First-principles data

NbSi2 contact on 3C-SiC(100) by r2SCAN with HSE06 band edges (remark: this method failed its lab check) → electron barrier 0.22 eV, hole barrier 2.00 eV
ScAs contact on Ge(111) by r2SCAN with HSE06 band edges (remark: this method failed its lab check) → electron barrier 0.08 eV, hole barrier 0.57 eV
Be on GaAs(001) by r2SCAN with HSE06 band edges (remark: this method failed a lab check: a barrier's change between two contacts on one III–V crystal; this method failed a lab check: a barrier's change between two nitrides or other such compounds on Si or Ge) → electron barrier 0.529 eV, hole barrier 0.696 eV [lab value: Be on GaAs: Schottky barrier for electrons = 0.82 eV ((110) face, 300 K, n-type, atomically clean surface, C-V)]
TaS2(0001)/SrGeTeO6(0001) stack by r2SCAN+rVV10 with HSE06 band edges (remark: this method failed a lab check: a barrier's change between two metals on one substrate) → electron barrier 4.15 eV, hole barrier 1.09 eV
Si substituting for Ga at the Pt(001)/GaAs(001) interface, impurity sheet density 1.56×10¹⁴ cm⁻² by r2SCAN meta-GGA (remark: a lone dopant may differ; an idealized interface; this method failed its lab check on Si and Ge) → electron barrier 0.53 eV, hole barrier 0.43 eV
Cr3Si contact on CdSe(000-1) by r2SCAN with HSE06 band edges (remark: this method failed a lab check: a barrier's change between two contacts on one III–V crystal; this method failed a lab check: a barrier's change between two nitrides or other such compounds on Si or Ge) → electron barrier 0.0414 eV, hole barrier 1.37 eV
VPd2 contact on GaSb(110) by r2SCAN with HSE06 band edges (remark: this method failed its lab check) → electron barrier 0.40 eV, hole barrier 0.14 eV
W5Si3 contact on AlSb(110) by r2SCAN with HSE06 band edges (remark: this method failed its lab check) → electron barrier 0.78 eV, hole barrier 0.80 eV
Ir2P(111)/ThO2(111) stack by r2SCAN+rVV10 with HSE06 band edges (remark: this method failed a lab check: a barrier's change between two metals on one substrate) → electron barrier 2.56 eV, hole barrier 3.47 eV
RhPb contact on H-terminated diamond(110) by r2SCAN with HSE06 band edges (remark: this method failed its lab check) → electron barrier 4.87 eV, hole barrier 0.42 eV
Y3Ge4(001)/AlP(110) stack by r2SCAN+rVV10 with HSE06 band edges (remark: this method failed a lab check: a barrier's change between two metals on one substrate) → electron barrier 0.398 eV, hole barrier 1.87 eV
Pb(111) on MgO(001) (rock salt structure) by r2SCAN+rVV10 with HSE06 band edges → electron barrier 3.66 eV
monolayer HfS2/CuZn(110) interface by r2SCAN+rVV10 with HSE06 band edges (remark: this method failed a lab check: a barrier's change between two contacts, against spectra) → electron barrier 0.307 eV, hole barrier 1.746 eV
Rh(001) in contact with BeO(11−20) by r2SCAN+rVV10 with HSE06 band edges → electron barrier 5.48 eV
CoB(001)/hexagonal CdS(10-10) stack by r2SCAN+rVV10 with HSE06 band edges (remark: this method failed a lab check: a barrier's change between two metals on one substrate) → electron barrier 0.423 eV, hole barrier 1.77 eV
Au(111) on ZnTiO3(10−14) (ilmenite structure) by r2SCAN+rVV10 with HSE06 band edges → electron barrier 1.73 eV
TiFe on GaAs(110) by r2SCAN with HSE06 band edges (remark: this method failed its lab check) → electron barrier 0.25 eV, hole barrier 0.97 eV
monolayer SnSe on ZrN(100) by r2SCAN+rVV10 with HSE06 band edges (remark: the sheet didn't stay whole; this method failed a lab check: a barrier's change between two contacts, against spectra) → electron barrier 0.234 eV, hole barrier 1.311 eV
IrO2(100)/RbPrSe2(10-14) stack by r2SCAN+rVV10 with HSE06 band edges (remark: this method failed a lab check: a barrier's change between two metals on one substrate; 4f levels left out) → electron barrier 1.27 eV, hole barrier 1.24 eV
RuO2(100)/KNdS2(10-14) stack by r2SCAN+rVV10 with HSE06 band edges (remark: this method failed a lab check: a barrier's change between two metals on one substrate; 4f levels left out) → electron barrier 1.99 eV, hole barrier 1.08 eV
Tm contact on AlAs(001) by r2SCAN with HSE06 band edges (remark: this method failed a lab check: a barrier's change between two contacts on one III–V crystal; this method failed a lab check: a barrier's change between two nitrides or other such compounds on Si or Ge; 4f levels left out) → electron barrier 0.43 eV, hole barrier 1.57 eV
monolayer MoS2/Bi(01-12) interface by r2SCAN+rVV10 with HSE06 band edges (remark: this method failed a lab check: a barrier's change between two contacts, against spectra) → electron barrier 0.372 eV, hole barrier 1.71 eV
Re(0001) on YOF(0001) (rhombohedral oxyfluoride structure) by r2SCAN+rVV10 with HSE06 band edges → electron barrier 3.04 eV
Fd-3m YIr2(110) on R-3m RbTmO2(10-14) by r2SCAN+rVV10 with HSE06 band edges (remark: this method failed a lab check: a barrier's change between two metals on one substrate; 4f levels left out) → electron barrier 1.84 eV, hole barrier 3.28 eV
ZrC(100)/InGaN2(010) [wurtzite (10-10)] stack by r2SCAN+rVV10 with HSE06 band edges (remark: this method failed a lab check: a barrier's change between two metals on one substrate) → electron barrier -0.49 eV, hole barrier 2.09 eV
Zn(0001) on Hf-ended SrHfO3(010) (orthorhombic perovskite structure) by r2SCAN+rVV10 with HSE06 band edges → electron barrier 2.28 eV
monolayer PdSe2/Cd(0001) interface by r2SCAN+rVV10 with HSE06 band edges (remark: this method failed a lab check: a barrier's change between two contacts, against spectra) → electron barrier 0.593 eV, hole barrier 1.652 eV
ZrW2 on H-terminated diamond(111) by r2SCAN with HSE06 band edges (remark: this method failed its lab check) → electron barrier 4.10 eV, hole barrier 1.19 eV
TiN(001) on Y2Si2O7(110) (thortveitite structure) by r2SCAN+rVV10 with HSE06 band edges → electron barrier 1.82 eV
Sc5Ge3(0001)/CaZn2P2(0001) stack by r2SCAN+rVV10 with HSE06 band edges (remark: this method failed a lab check: a barrier's change between two metals on one substrate) → electron barrier 0.604 eV, hole barrier 0.893 eV
TiIr contact on GaSb(110) by r2SCAN with HSE06 band edges (remark: this method failed its lab check) → electron barrier 0.12 eV, hole barrier 0.41 eV
Au(111)/Al4C3(0001) stack by r2SCAN+rVV10 with HSE06 band edges (remark: this method failed a lab check: a barrier's change between two metals on one substrate) → electron barrier 1.32 eV, hole barrier 0.824 eV